Simulation summary

Zr4CoP (P4/mcc), compare: mixture | BEEF-vdW against the same mixture | energy in BEEF-vdW above the mixture of its competing phases 65 meV per atom